Crystal  Symmetry  Functional  Result
monoclinic Na₂AgF₄  P2₁/c, No. 14  r2SCAN  density 4.03 g/cm³; energy above competing phases -13 meV/atom; cohesive energy 3.49 eV/atom
Li7ZnSi  P-3m1  PBE  density 1.67 g/cm³; energy above competing phases 11 meV/atom; cohesive energy 2.05 eV/atom; states at Fermi level 0.27 per eV per atom